First-principles data

Calculations on NaCu₃Ga₂Nb₂O₁₂ (Pn3̄) with r2SCAN yield a conventional cell volume of 410.0 Å³ and a number of atoms in the cell of 40.
Calculations on Zr₅VSb₃ (P6₃/mcm) with PBE yield a conventional cell volume (Z = 2) of 381.2 Å³ and a volume per atom of 21.18 Å³.
Calculations on SrCdAsF (P4/nmm) with PBEsol yield a conventional cell volume of 164.0 Å³ and a number of formula units Z of 2.
With PBEsol, we obtain for YScTa₂O₈ (P2) a conventional cell volume of 144.9 Å³ and a number of formula units Z of 1.
With r2SCAN+rVV10, we obtain for AlH2SBr3 (Pmn21) a conventional cell volume of 338.9 Å³, a number of formula units Z of 2 and a volume per atom of 24.21 Å³.
Calculations on TaNb₂MoCo₈ (P3m1) with PBE yield a conventional cell volume of 151.5 Å³ and a number of atoms in the cell of 12.
With r2SCAN+U+rVV10, we obtain for TlCuNpBr₆ (P3̄1c) a conventional cell volume of 599.0 Å³ and a number of atoms in the cell of 18.
Calculations on Pd4Ga (Cmmm) with r2SCAN yield a conventional cell volume of 158.0 Å³, a number of formula units Z of 2 and a volume per atom of 15.80 Å³.
Calculations on AgPt (P4/mmm) with PBE yield a conventional cell volume (2 atoms) of 33.22 Å³ and a volume per atom of 16.61 Å³.
Calculations on Ga4AsSb3 (Fmm2) with MACE-MPA-0 (machine-learned potential) yield a conventional cell volume (32 atoms) of 903.5 Å³ and a volume per atom of 28.23 Å³.
Calculations on AlB2-type niobium diboride with rSCAN yield a conventional cell volume of 27.96 Å³ and a number of formula units Z of 1.
Calculations on NaSr₂Pb₂B₃N₆ (Fmmm) with HSE06 yield a conventional cell volume (56 atoms) of 862.7 Å³ and a volume per atom of 15.41 Å³.